DFT results

Within PBE, SrLaBi [No. 139] is found to have a unit cell volume (Z = 4) of 443.5 Å³. Within r2SCAN, YCo4Zn8 [No. 139] is found to have a volume of the unit cell (26 atoms) of 363.5 Å³ and a volume per atom of 13.98 Å³. BaCu2InSe3S [No. 8] was studied in PET-MAD-S 1.6 (machine-learned potential), where its unit cell volume (16 atoms) equals 394.7 Å³. Within PET-OMAD-S (machine-learned potential), ScInYN3 [P3m1] is found to have a volume of the conventional unit cell of 75.79 Å³ and a number of atoms in the cell of 6. Within HSE12, Zn2YSi2 [No. 123] is found to have a volume of the conventional unit cell (5 atoms) of 87.97 Å³. AgAl [No. 164] was studied in rev-vdW-DF2, where its cell volume (Z = 2) equals 67.08 Å³. Within PW91, BaLa2TiO6 [No. 155] is found to have a cell volume (hexagonal axes) of 547.2 Å³, a number of atoms in the cell of 30 and a volume per atom of 18.24 Å³. α-As2Te3 [C2/m] was studied in PET-OMat-S+D3(BJ) (machine-learned potential), where its unit cell volume equals 550.8 Å³ and its number of atoms in the cell equals 20. LaHfGe [No. 129] was studied in r2SCAN+SOC, where its unit-cell volume equals 151.4 Å³ and its number of atoms in the cell equals 6. Within r2SCAN, Ti4Se5S [C2/m] is found to have a unit-cell volume (20 atoms) of 394.4 Å³. CsCl-type MgSc was studied in PBEsol, where its cell volume V equals 45.22 Å³, its number of formula units Z equals 1 and its volume per atom equals 22.61 Å³. Within SevenNet-l3i5 (machine-learned potential), Nb4VN5 [No. 87] is found to have a unit-cell volume (20 atoms) of 211.5 Å³ and a volume per atom of 10.58 Å³. antiperovskite Na3OCl was studied in PBEsol+D3(BJ), where its conventional cell volume equals 85.79 Å³ and its number of formula units Z equals 1. Within SevenNet-0+D3(BJ) (machine-learned potential), TiAs2O6F2 [No. 164] is found to have a cell volume of 161.8 Å³, a number of atoms in the cell of 11 and a volume per atom of 14.71 Å³. MgFe6Ge6 [No. 191] was studied in PBE, where its volume of the conventional unit cell (13 atoms) equals 176.9 Å³. CoNiSi4 [No. 166] was studied in PBE, where its cell volume V (hexagonal axes, 18 atoms) equals 234.2 Å³ and its volume per atom equals 13.01 Å³. Within PBEsol, SnGeSi12 [R3m] is found to have a unit-cell volume (hexagonal axes, Z = 3) of 885.9 Å³ and a volume per atom of 21.09 Å³. Within MACE-MPA-0+D3(BJ) (machine-learned potential), rock-salt AgBr [Fm-3m] is found to have a cell volume V of 189.8 Å³, a number of formula units Z of 4 and a volume per atom of 23.72 Å³. Pd [No. 225] was studied in PBE, where its conventional cell volume equals 61.11 Å³ and its number of atoms in the cell equals 4. Within PBEsol, Nb3V3C4 [No. 38] is found to have a volume of the conventional unit cell of 211.7 Å³, a number of atoms in the cell of 20 and a volume per atom of 10.58 Å³. Within rev-vdW-DF2, PuOI [P4/nmm] is found to have a volume of the conventional unit cell (Z = 2) of 144.0 Å³ and a volume per atom of 24.01 Å³. PtNiCu2Al4 [No. 47] was studied in PBE, where its volume of the unit cell (Z = 1) equals 107.6 Å³ and its volume per atom equals 13.45 Å³. Within r2SCAN, SnTa2O6 [P-1] is found to have a cell volume V of 290.0 Å³, a number of atoms in the cell of 18 and a volume per atom of 16.11 Å³. CSi6 [No. 160] was studied in GFN1-xTB (tight binding), where its unit cell volume (hexagonal axes, Z = 6) equals 786.7 Å³.